Q: What does DFT-r2SCAN give for Sc2GeAs (Cmcm, #63)?
A: The 11 component of the elastic stiffness tensor in Voigt notation is 167 GPa, the 12 component of the elastic stiffness tensor in Voigt notation is 44.2 GPa, the 13 component of the elastic stiffness tensor in Voigt notation is 76.4 GPa, the 22 component of the elastic stiffness tensor in Voigt notation is 189 GPa, the 23 component of the elastic stiffness tensor in Voigt notation is 28.9 GPa and the 33 component of the elastic stiffness tensor in Voigt notation is 171 GPa.

Q: What does PET-OMAD-S (machine-learned potential) give for In2Ga2PAs3 (P3m1, #156) (ε_[0001] = +2.4%, uniaxial)?
A: The lowest ω_opt(Γ) (< 0 if imaginary) is 36.51 cm⁻¹.

Q: What does DFT-r2SCAN give for SrPbF6 (Fm-3m, #225)?
A: The energy above the hull (EAH) is 33 meV/atom, the E_coh per atom is 4.14 eV atom⁻¹, the D_calc is 3.79 g cm⁻³ and the formation energy with SOC is -2.866 eV atom⁻¹.

Task: estimate the DFT-PBEsol result for a (001) slab of Pt2Au3Ag2 (C2/m, #12) (17.0 Å thick layer).
Answer: surface formation energy 1.2 J/m2

Q: What does DFT-r2SCAN give for an YPd3/6H-SiC (0001) stack?
A: The interfacial energy is 1.34 J/m2.

Task: estimate the r²SCAN+rVV10 result for the (100) surface of SnGe9 (P2/c).
Answer: surface formation energy 1.1 J/m2

Task: estimate the PET-OMAD-S (machine-learned potential) result for In2Al2AsP3 (P-4m2, #115).
Answer: GH 34.17 GPa, Hill-averaged Young's modulus 88.15 GPa, elastic constant C11 124.0 GPa, elastic constant C12 31.75 GPa, elastic constant C13 54.50 GPa and elastic constant C33 99.81 GPa

Q: What does DFT-r2SCAN give for Fr2RbGdF6 (Fm-3m)?
A: The electron band mass is 0.43 mₑ.

Q: What does DFT-r2SCAN give for a neutral V(P) center (next to 3 Mo, 2 Nb and 1 Ta) in TaNbMoP3 (Cm, #8) (36 atoms/cell)?
A: The N(E) within ~0.4 eV of EF is 0.410 states/eV per atom.

Q: What does DFT-r2SCAN give for Pd8P (I4/mmm)?
A: The imaginary part of the dielectric constant due to interband transitions at 0.5 eV is 125, the imaginary part of the dielectric constant due to interband transitions at 0.75 eV is 82, the imaginary part of the dielectric constant due to interband transitions at 1 eV is 62, the imaginary part of the dielectric constant due to interband transitions at 1.25 eV is 44, the imaginary part of the dielectric constant due to interband transitions at 1.5 eV is 31 and the imaginary part of the dielectric constant due to interband transitions at 2 eV is 20.

Task: estimate the r²SCAN+rVV10 result for the rhombohedral GeTe (11-20)/Cu2SiS3 (010) interface.
Answer: work of interfacial separation 0.32 J/m2, smallest cross-interface atomic separation 2.50 Å and interface dipole potential step ΔV -0.84 eV

Task: estimate the r²SCAN+rVV10 with HSE06 band edges result for Sn(100) on LaOBr(001) (matlockite structure).
Answer: Ec − EF at the interface 1.47 eV

Q: What does r²SCAN+rVV10 give for amorphous As39Ge26S35 (remark: a learned potential made the glass; this method failed its lab check; its conductivities tend to be low)?
A: The thermal conductivity (Allen-Feldman, 300 K) is 0.199 W/(m·K) and the thermal diffusivity κ/(ρc) at 300 K is 0.133 mm²/s.

Q: What does r²SCAN+U give for Ni6OF11 (Cm, #8)?
A: The heat of formation is -2.2 eV atom⁻¹.

Task: estimate the DFT (LDA) result for ScPt5In2 (I4/mmm, #139).
Answer: N(E) within ~0.2 eV of EF 0.284 states/eV per atom

Q: What does r²SCAN+rVV10 give for ZrSnS3 (P21/m)?
A: The average partial charge on zirconium by Bader partitioning is 2.16 e, the average partial charge on tin by Bader partitioning is 1.11 e and the average partial charge on sulfur by Bader partitioning is -1.09 e.

Task: estimate the DFT-r2SCAN result for La2Ir2Ga (C2/c, #15).
Answer: heat of formation -0.9 eV atom⁻¹

Task: estimate the r²SCAN+rVV10 result for Ba6Si2I3Br (C2/m, #12).
Answer: Ba 5d PDOS at EF (states/eV/Ba atom) 0.15, Si 3p PDOS at EF (states/eV/Si atom) 0.43, I 5p PDOS at EF (states/eV/I atom) 0.005 and Br 4p PDOS at EF (states/eV/Br atom) 0.001

Task: estimate the r²SCAN+rVV10 result for C10H16N4O2 (P-1, #2).
Answer: energy separation between the two highest valence bands 0.06 eV

Q: What does DFT-r2SCAN give for Li2PdH2 (I4/mmm, #139)?
A: The Pd 4d PDOS at EF (states/eV/Pd atom) is 0.079 and the H 1s PDOS at EF (states/eV/H atom) is 0.019.

Q: What does PET-OMAD-S (machine-learned potential) give for Au5Ag (Cmmm) (+1% uniaxial strain along [010], other dimensions held)?
A: The E_strain is 0.869 meV/atom and the uniaxial stress σ (positive in tension) is 1.645 GPa.

Task: estimate the DFT-r2SCAN result for KHg2PdF8 (P-1, #2).
Answer: cell volume per atom 15 Å^3/atom

Q: What does DFT-HSE06 give for Ag3Cl2F (I4/mmm, #139)?
A: The calculated Eg^dir is 3.75 eV and the calculated E_gap with SO coupling is 2.06 eV.

Q: What does MS-PBEl give for LaPdSi (I41md, #109)?
A: The N(E) within ~0.2 eV of EF is 0.578 states/eV per atom.